[r²SCAN] ThLiB₄C₄ in P4/mnc, #128: density = 5.23 g/cm³, energy above competing phases = 118 meV/atom, cohesive energy = 6.57 eV/atom, states at Fermi level = 0.11 per eV per atom
[r2SCAN+rVV10] amorphous LaZrAlOx (La:Zr:Al = 49:30:21) (remark: a learned potential made the glass): density = 5.523 g/cm³, Young's modulus = 102.360 GPa, mean coordination of the cations = 6.229, mean bond length = 2.285 Å, formation energy = -3.631 eV/atom
[r²SCAN] ScBN₂ in I4̄2d, #122: density = 4.05 g/cm³, energy above competing phases = 499 meV/atom, cohesive energy = 6.23 eV/atom
[r²SCAN] mercuric telluride in F4̄3m, #216, -3% isotropic strain within the (001) plane: density = 7.836 g/cm³, mean distance to the nearest neighbour = 2.830 Å, shortest distance from Te to its first shell of neighbours = 2.830 Å, longest distance from Te to its first shell of neighbours = 2.830 Å, strain normal to the (001) plane = 4.100 %; vs observed: unstrained HgTe (F-43m): density 8.17 g/cm³
[r²SCAN] AuLaSr₂ in P4mm, #99: density = 5.41 g/cm³
[r2SCAN+rVV10] Ga₂SiTe₅ in Cmc2₁, #36: density = 5.31 g/cm³, energy above competing phases = 23 meV/atom, cohesive energy = 3.17 eV/atom
[r²SCAN] Be₂Ge₃O₈ in C2/m, #12: density = 5.27 g/cm³, energy above competing phases = 29 meV/atom, cohesive energy = 5.38 eV/atom
[r2SCAN+U] NbMnLaSrO₆ in Pc, #7: density = 5.90 g/cm³, energy above competing phases = -18 meV/atom